First-principles data

According to r2SCAN+rVV10 and r2SCAN, ZnIn2Se2S2 (P1) (remark: signs depend on the cell's orientation) has a piezoelectric stress coefficient (e31) of -0.04 C/m², a piezoelectric stress coefficient (e32) of 0.03 C/m², a piezoelectric stress coefficient (e33) of 0.00 C/m², a piezoelectric stress coefficient (e34) of 0.00 C/m², a piezoelectric stress coefficient (e35) of -0.03 C/m² and a piezoelectric stress coefficient (e36) of 0.29 C/m².